CuNi2Hf2 (space group Immm, no. 71) by r²SCAN → volume of the unit cell (Z = 2) 150.5 Å³
spinel ZnGa2O4 (space group Fd-3m) by AM05 → volume of the unit cell (Z = 8) 583.0 Å³
MoFeGe (space group P-62m) by GGA-PBEsol (remark: not the ground state) → volume of the unit cell (9 atoms) 119.9 Å³
WFe3N4 (space group Pm-3m, no. 221) by r²SCAN → volume of the unit cell (8 atoms) 75.68 Å³